DFT results

According to DFT-r2SCAN, Sc2PSe (space group No. 166) has a volume of the conventional unit cell (hexagonal axes, 12 atoms) of 235.2 Å³ and a volume per atom of 19.60 Å³.
According to r²SCAN+rVV10, Sc4SbTe3 (space group No. 166) has a volume of the conventional unit cell (hexagonal axes, 24 atoms) of 604.8 Å³.
At the rev-vdW-DF2 level, SnCd3Br8 (space group P-6m2) shows a volume of the conventional unit cell of 387.4 Å³ and a number of atoms in the cell of 12.
At the MACE-MPA-0 (machine-learned potential) level, Cd3Sn4S3Se4 (space group No. 160) shows a volume of the conventional unit cell (hexagonal axes) of 1039 Å³ and a number of atoms in the cell of 42.
According to HSEsol, SnPd4In (space group No. 65) has a volume of the conventional unit cell (12 atoms) of 193.0 Å³.
According to r²SCAN+U, La4W3MoO14 (space group C2/m) has a volume of the conventional unit cell of 603.7 Å³ and a number of atoms in the cell of 44.
At the DFT-r2SCAN level, V15AuC8 (space group Cm) shows a volume of the conventional unit cell of 527.0 Å³, a number of atoms in the cell of 48 and a volume per atom of 10.98 Å³.
At the DFT-PBEsol level, AgBi3As2Te2 (space group No. 115) shows a volume of the conventional unit cell of 281.7 Å³ and a number of atoms in the cell of 8.
According to PET-OMat-S (machine-learned potential), Pb2SnZn2Se5 (space group No. 107) has a volume of the conventional unit cell (20 atoms) of 527.5 Å³.
At the PET-OMat-S (machine-learned potential) level, V3Mo2N5 (space group R-3m) shows a volume of the conventional unit cell (hexagonal axes, Z = 3) of 280.0 Å³ and a volume per atom of 9.334 Å³.
According to PBE+D3(BJ), In5GaPBi5 (space group No. 25) has a volume of the conventional unit cell of 332.3 Å³ and a number of atoms in the cell of 12.
At the vdW-DF2 level, CeSn3 (space group Pm-3m) shows a volume of the conventional unit cell (Z = 1) of 121.3 Å³.